DFT (r2SCAN) run on a-B35C28N27H10 (ρ = 2.895 g/cm³) (remark: a learned potential made the glass) finished: εs = 9.241
DFT (r2SCAN) run on a-(HfO2)0.674(MgO)0.274(Al2O3)0.053 (remark: a learned potential made the glass) finished: εs = 17.132